Calculated properties

* SnO$_2$(100) covered by ScAlN$_2$(010) [wurtzite (10-10)]: r2SCAN+rVV10 work of separation 3.27 J/m², shortest distance across 2.18 Å, interface dipole -3.08 eV
* trigonal SiO$_2$(10-10) covered by CsO(011): r2SCAN+rVV10 work of separation 0.730 J/m², shortest distance across 2.62 Å, interface dipole -5.51 eV
* InF$_3$(0001) covered by NiAl(111): r2SCAN+rVV10 (remark: this method failed a lab check: work of separation) work of separation 1.53 J/m²
* MnF$_2$(101) covered by Rb$_2$Se(111): r2SCAN+rVV10 work of separation 0.41 J/m², shortest distance across 2.64 Å, interface dipole -2.56 eV
* HfSe$_2$(0001) covered by LaSeF(0001): r2SCAN+rVV10 work of separation 0.203 J/m², shortest distance across 3.55 Å, interface dipole -0.0102 eV
* InGaP$_2$(112) [zincblende (110)] covered by PrPt$_2$(110): r2SCAN+rVV10 (remark: this method failed a lab check: work of separation) work of separation 2.17 J/m²
* Bi(0001) on NbC(110) (rock salt structure): r2SCAN+rVV10 work of separation 1.26 J/m², contact angle 0 degrees, spacing 2.32 Å
* BaSrTi$_2$O$_6$(110) [perovskite (100)] covered by fcc Co(100): r2SCAN+rVV10 (remark: this method failed a lab check: work of separation) work of separation 1.94 J/m²